Computed values

According to r²SCAN+rVV10, AlIn₂Se₄ (space group I-42m, No. 121) has a N(EF) of 0.34 per eV per atom.
According to DFT-r2SCAN, LaRh6As4 (space group P-6m2) has a N(EF) of 0.51 per eV per atom.
According to DFT-r2SCAN, Ga₂Au₆Ag (space group Amm2, No. 38) has a N(EF) of 0.28 per eV per atom.
According to DFT-r2SCAN, Y2PdZn (space group P4/mmm) has a N(EF) of 0.61 per eV per atom.